Compound & Symmetry & System & Method & Electron mass by G0W0, in the lightest direction [mₑ] & Electron mass by G0W0, in the heaviest direction [mₑ] & Assured density-of-states mass of the electrons by G0W0 [mₑ] & Complexity factor of the electrons by G0W0 & Assured complexity factor of the electrons by G0W0 \\
\hline
inverse spinel Mg2SnO4 & Imma & start: r²SCAN, carriers: electrons & G0W0 from r2SCAN & 0.31 & 0.36 & 0.33 & 1 & 1 \\